Simulation summary

[r²SCAN] lutetium yttrium sulfide (LuYS2) (P4/mmm, No. 123): magnetic moment per atom = 0.0 μ_B/atom
[r²SCAN] ReCr3O7F (Amm2, No. 38): density = 6.39 g/cm³, decomposition energy (negative if stable) = 25 meV per atom, cohesive energy Ec = 5.49 eV atom⁻¹